Calculated properties

With GGA-PBE, we obtain for LiTaW2B6 (P-1) a density ρ of 10.94 g/cm3, a crystal binding energy relative to isolated atoms of 6.86 eV/atom and a Fermi-level density of states of 0.19 per eV per atom.
With r2SCAN+U, we obtain for InVO3 (Cc) a density ρ of 6.26 g/cm3 and an energy relative to competing phases of 46 meV per atom.
Calculations on CuHgPS4 (Pna21) with r2SCAN+rVV10 yield a density ρ of 4.82 g/cm3, an energy relative to competing phases of 35 meV per atom and a crystal binding energy relative to isolated atoms of 3.24 eV/atom.
With r²SCAN, we obtain for LiLa2TaO6 (R-3) a density ρ of 7.36 g/cm3, an energy relative to competing phases of 22 meV per atom and a crystal binding energy relative to isolated atoms of 6.82 eV/atom.
Calculations on CoFe3Se4 (P-42m) with r²SCAN yield a density ρ of 5.10 g/cm3, an energy relative to competing phases of 23 meV per atom and a crystal binding energy relative to isolated atoms of 3.97 eV/atom.
Calculations on Si(CN2)2 (P-4n2) with GGA-PBE yield a density ρ of 1.27 g/cm3 and a crystal binding energy relative to isolated atoms of 6.08 eV/atom.
Calculations on KAuTe (P63/mmc) with r2SCAN+rVV10 yield a density ρ of 6.63 g/cm3, an energy relative to competing phases of -50 meV per atom, a crystal binding energy relative to isolated atoms of 3.12 eV/atom and a Fermi-level density of states of 0.02 per eV per atom.
In experiments on NaSbSe2 (β, NaCl type, high-temperature modification, Fm-3m), the density is 4.68 g/cm³ (directly measured, not X-ray density). Calculations on NaSbSe2 (R-3m) with r²SCAN yield a density ρ of 4.86 g/cm3, an energy relative to competing phases of 33 meV per atom and a crystal binding energy relative to isolated atoms of 2.89 eV/atom.
Calculations on RbPaO3 (Pm-3m) with r²SCAN yield a density ρ of 7.19 g/cm3 and a crystal binding energy relative to isolated atoms of 6.49 eV/atom.
When FeMoO4 (β (MnMoO4 type, monoclinic), C2/m) is measured, the density is 4.368 g/cm³ (X-ray density). With r2SCAN+U, we obtain for FeMoO4 (P2/c) a density ρ of 5.36 g/cm3 and an energy relative to competing phases of 5 meV per atom.
Calculations on SrRuP (P213) with GGA-PBE yield a density ρ of 5.61 g/cm3, an energy relative to competing phases of 169 meV per atom, a crystal binding energy relative to isolated atoms of 4.62 eV/atom and a Fermi-level density of states of 1.07 per eV per atom.
Calculations on AgTaS2 (P63/mmc) with r2SCAN+rVV10 yield a density ρ of 7.86 g/cm3, a crystal binding energy relative to isolated atoms of 5.32 eV/atom and a Fermi-level density of states of 0.138 per eV per atom.
With r²SCAN, we obtain for ThV2Si2 (I4/mmm) a density ρ of 7.25 g/cm3, a crystal binding energy relative to isolated atoms of 5.56 eV/atom and a Fermi-level density of states of 0.401 per eV per atom.
Calculations on Zn3CdS4 (P-43m) with GGA-PBEsol yield a density ρ of 4.415 g/cm3, an average nearest-neighbor distance ⟨dNN⟩ of 2.354 angstrom, an a-axis length of 5.477 angstrom, a mean Zn–neighbor distance (4 nearest neighbors) of 2.335 angstrom and a mean Cd–neighbor distance (4 nearest neighbors) of 2.491 angstrom.
Calculations on α-Sr2CrO4 (I4/mmm) with r2SCAN+U yield a density ρ of 5.29 g/cm3.
Calculations on Ta3Ru2CuSn3 (Cc) with r²SCAN yield a density ρ of 11.15 g/cm3, an energy relative to competing phases of 72 meV per atom and a crystal binding energy relative to isolated atoms of 5.73 eV/atom.